* ScTi₂InC (space group P4/mmm, no. 123): rev-vdW-DF2 heat of formation -0.6 eV per atom
* V₅Pd (space group P4/mmm, no. 123): RPA@r2SCAN heat of formation -0.1 eV per atom